Crystal & Space group & Case & Theory & Result \\
\hline
NbSn$_3$S$_8$ & #164 & - & LDA & lowest zone-center optical phonon frequency (negative if imaginary) -66.43 cm^-1 \\
Ba$_4$InP$_4$ & #137 & - & HSE06 & calculated band gap 0.0 eV \\
BaFe$_6$O$_{10}$ & #196 & - & r2SCAN+U & theoretical density 3.97 g/cm^3; signed distance to the hull of all other phases (positive above) 123 meV/atom \\
HfZrSi$_2$O$_8$ & #119 & - & r2SCAN & highest polar LO phonon frequency 1105 cm^-1 \\
BaCdPF & #129 & (102) face & r2SCAN+rVV10 & surface electron affinity E$_{ea}$ calculated with a semilocal XC functional 2.30 eV; surface semi-local DFT ionization potential (IP) 3.73 eV \\
NiRu$_2$Ga$_3$ & #65 & - & r2SCAN & Ni 3d electron count per atom (filled states) 8.9; normalized first moment of the occupied Ni 3d projected density of states about E$_F$ -1.83 eV; Ru 4d electron count per atom (filled states) 7.5; normalized first moment of the occupied Ru 4d projected density of states about E$_F$ -2.37 eV; Ga 4s electron count per atom (filled states) 1.0; normalized first moment of the occupied Ga 4s projected density of states about E$_F$ -7.69 eV \\
KCdSbCl6 & P312 & -2% biaxial strain in the (0001) plane & r2SCAN & cell volume per atom 31 Å^3/atom \\
InBNP & #26 & - & PET-OMAD-S (machine-learned potential) & lowest zone-center optical phonon frequency (negative if imaginary) 62.13 cm^-1 \\
cubic silver orthomolybdate & - & - & r2SCAN+U & magnetization M 0.0 μB per atom \\
TlHgO & #12 & - & r2SCAN+rVV10 & energy above hull (E$_{hull}$) 33 meV/atom; cohesive energy 2.48 eV atom⁻¹; theoretical density 10.12 g/cm^3; E$_{form}$ (SOC) -0.472 eV atom⁻¹ \\
KHg & #2 & - & r2SCAN & ε′(633 nm) -4.1; imaginary part of the dielectric constant at a wavelength of 633 nm 2.8 \\
ScMnSn & P-62m & - & r2SCAN & largest on-site spin moment (sphere-integrated) 3.83 Bohr magnetons \\
ScMn$_{11}$B & #1 & - & r2SCAN & electronic density of states at the Fermi level N(E$_F$) 0.55 per eV per atom \\
Hf$_3$InC$_2$ MAX phase & - & - & r2SCAN & theoretical density 11.75 g/cm^3; signed distance to the hull of all other phases (positive above) -9 meV/atom; cohesive energy 7.10 eV atom⁻¹; DOS at the Fermi level 0.23 per eV per atom \\
Ca$_2$SbBr & #15 & - & r2SCAN+rVV10 & electron DOS effective mass 1.0 m_0; electron effective density of states (Nc) at 300 K 2.6e+19 per cm³; energy separation to the next conduction band 0.00 eV; effective mass of a hole (m*$_h$) 0.64 m_0; valence band DOS mass 0.72 m_0; hole effective density of states (Nv) at 300 K 1.5e+19 per cm³ \\
L21 Ru$_2$CrSn & - & - & r2SCAN & E$_f$ -0.1 eV atom⁻¹ \\